DFT results

monoclinic Ba2TaN3 in C2/c, no. 15, (001)-oriented surface, top layer N, then Ba by r²SCAN -> E − E_VBM of occupied surface states 0.33 eV, mean tensile surface stress (τ11 + τ22)/2 1.1 N/m
wurtzite boron phosphide by r²SCAN -> average energy of the polar longitudinal-optic modes 101 meV
monoclinic Na2HfS3 in C2/m, no. 12 by r²SCAN -> electron effective mass me* at 9° to [101] 0.57 m_e, me*[010] 0.71 m_e, electron effective mass me* at 6° to [10−1] 1.4 m_e
FeIr7 in Fm-3m by MS0 (remark: not the ground state) -> calculated VBM–CBM gap 0.00 eV
monoclinic Sr10Mg5W2Mo3O30 in C2/m, no. 12 by r²SCAN -> me* 1.40 m_e
hexagonal Sc2WFe3 in P6_3/mmc, no. 194 by r²SCAN -> density of states at the Fermi level 0.86 per eV per atom
monoclinic C8H20I4N2O2Pb in C2/c, no. 15 by r2SCAN+rVV10 -> calculated minimum direct band gap 2.24 eV, calculated band-gap energy (incl. SOC) 1.32 eV
rhombohedral Na3U3NpN8 in R-3m, no. 166 by r²SCAN -> formation energy from the elements -1.22 eV/atom
tetragonal RbRhIrSb2 in I-4m2, no. 119 by r2SCAN+rVV10 -> ε″ (interband, 0.5 eV) 5.0, ε″ (interband, 0.75 eV) 8.1, ε″ (interband, 1 eV) 8.0, ε″ (interband, 1.25 eV) 8.3, ε″ (interband, 1.5 eV) 9.6, ε″ (interband, 2 eV) 15
rhombohedral MgInAlO4 in R3m, no. 160 by LDA -> mh* (harmonic average over directions) 2.496 m_e
trigonal Ba2CaSe3 in P-3m1, no. 164 by r2SCAN+rVV10 -> centroid of the Ba-projected phonon DOS 91 1/cm, centroid of the Ca-projected phonon DOS 155 1/cm, centroid of the Se-projected phonon DOS 115 1/cm
rhombohedral HfZrInC in R3m, no. 160 by r²SCAN -> ε″ (interband, 0.5 eV) 34, ε″ (interband, 0.75 eV) 30, ε″ (interband, 1 eV) 27, ε″ (interband, 1.25 eV) 19, ε″ (interband, 1.5 eV) 15, ε″ (interband, 2 eV) 15